First-principles data

With r2SCAN meta-GGA, we obtain for BaMgAu4Zn2 (R-3m) a DOS at E_F of 0.35 per eV per atom.
With r2SCAN meta-GGA, we obtain for orthorhombic FeMn₃ (Cmcm) a DOS at E_F of 0.63 per eV per atom.